DFT results

crystal	space group	system	method	highest power factor over relaxation time (300 K) [×10¹⁰ W/(m K² s)]	highest power factor over relaxation time (900 K) [×10¹⁰ W/(m K² s)]
CH3CsN2O	P212121	electrons	r2SCAN + SOC	3.7	19